Calculated properties

1. NaPS3 in P21, No. 4, wavelength: 1550: crystal optics for second-harmonic generation (r2SCAN's bands, shifted to HSE06's gap) walk-off of the best phase-matched direction at 1550 nm 4.7 degrees, birefringence at 1550 nm 0.164, shortest phase-matched harmonic 360 nm
2. LiNbO3-type ZnTiO3 in R3c, wavelength: 1550: crystal optics for second-harmonic generation (r2SCAN's bands, shifted to HSE06's gap) walk-off of the best phase-matched direction at 1550 nm 3.1 degrees, birefringence at 1550 nm 0.123, shortest phase-matched harmonic 398 nm